DFT-r2SCAN gives the yttrium silver germanide YAgGe (No. 189) an enthalpy of formation of -0.72 eV per atom.
r2SCAN+rVV10 with HSE06 band edges predicts that a Ba dopant on a Cs site (Ba<sub>Cs</sub>) in cesium sodium erbium chloride Cs<sub>2</sub>NaErCl<sub>6</sub> (No. 225) (remark: further charges may be stable) has an E<sub>ZPL</sub> (hole capture, initial charge 0) of 5.40 eV, a lattice reorganization energy λ (h⁺ capture, initial q = 0) of 1.15 eV, a mean energy of the phonons coupled to hole capture by a centre of charge 0 of 19 meV, a HR factor S, lower limit (h⁺ capture, charge state 0) of 59.5, a classical NMP hole-capture barrier (initial charge state 0) of 3.93 eV and a peak photon energy emitted if hole capture by the 0 charge state is radiative of 4.25 eV.